Calculated properties

Crystal & Symmetry & Method & Result \\
\hline
Hf-Ti-Ir compound Hf$_{2}$TiIr$_{9}$ & No. 164 & r²SCAN & average linear CTE at 300 K 6.694 ppm/°C; Gruneisen gamma at 300 K 2.304; heat capacity at constant pressure (300 K) 296.3 J/(mol K); S(298.15 K) 424.6 J/(mol K) \\
silver chromium tin selenide AgCrSnSe$_{4}$ & No. 74 & r²SCAN & molar heat capacity at constant volume at 50 K 60.9 J/(mol K); molar heat capacity at constant volume at 100 K 120.4 J/(mol K); molar heat capacity at constant volume at 200 K 156.8 J/(mol K); molar heat capacity at constant volume at 298 K 166.6 J/(mol K); molar heat capacity at constant volume at 600 K 172.2 J/(mol K); molar heat capacity at constant volume at 1000 K 173.6 J/(mol K) \\